DFT results

Zr4PtAl (space group I422) was studied in r2SCAN, where its real relative permittivity (n² − k²) at 633 nm equals -8.0 and its imaginary part of the relative permittivity at 633 nm equals 17.

CaBi2Sb (space group P4/mmm) was studied in r2SCAN+rVV10, where its real relative permittivity (n² − k²) at 633 nm equals -24 and its imaginary part of the relative permittivity at 633 nm equals 19.

Within r2SCAN, Sc5ZrGa6 (space group Cmmm) is found to have a real relative permittivity (n² − k²) at 633 nm of -2.3 and an imaginary part of the relative permittivity at 633 nm of 27.

Mg2PtGa2 (space group C2/m) was studied in r2SCAN, where its real relative permittivity (n² − k²) at 633 nm equals -12 and its imaginary part of the relative permittivity at 633 nm equals 16.

GdMg (space group P4/mmm) was studied in r2SCAN, where its imaginary part of the relative permittivity at 633 nm equals 14.

Within r2SCAN, CaYRh4 (space group F-43m) is found to have a real relative permittivity (n² − k²) at 633 nm of -17 and an imaginary part of the relative permittivity at 633 nm of 20.

Within r2SCAN, SrRu2Ge2 (space group Fddd) is found to have a real relative permittivity (n² − k²) at 633 nm of 6.2 and an imaginary part of the relative permittivity at 633 nm of 14.

Within r2SCAN, HoFe2Si2 (space group I4/mmm) is found to have a real relative permittivity (n² − k²) at 633 nm of 1.8 and an imaginary part of the relative permittivity at 633 nm of 15.

Nb6VMo (space group I4/mmm) was studied in r2SCAN, where its real relative permittivity (n² − k²) at 633 nm equals -3.6 and its imaginary part of the relative permittivity at 633 nm equals 22.

Nb2PtGa (space group P4/mmm) was studied in r2SCAN, where its real relative permittivity (n² − k²) at 633 nm equals -8.0 and its imaginary part of the relative permittivity at 633 nm equals 22.

Ca3Ag2Ge (space group P-3m1) was studied in r2SCAN, where its real relative permittivity (n² − k²) at 633 nm equals -5.4 and its imaginary part of the relative permittivity at 633 nm equals 11.

Rh2Te (space group Pnma) was studied in r2SCAN, where its real relative permittivity (n² − k²) at 633 nm equals 7.4 and its imaginary part of the relative permittivity at 633 nm equals 21.